DFT results

crystal & space group & functional & result \\
\hline
KRbNaInF6 & F-43m & r2SCAN+D3(BJ) & unit cell volume (Z = 4) 619.4 Å³ \\
potassium yttrium actinium sulfide K3YAc2S6 & C2/m, no. 12 & r2SCAN+rVV10 & cell volume (Z = 2) 695.3 Å³; volume per atom 28.97 Å³ \\
gallium aluminum tungsten nitride Ga7Al24WN32 & P1, no. 1 & r2SCAN & unit-cell volume 687.4 Å³; number of atoms in the cell 64 \\
MoNiP & P-62m & HSE06 & conventional cell volume (9 atoms) 107.6 Å³; volume per atom 11.96 Å³ \\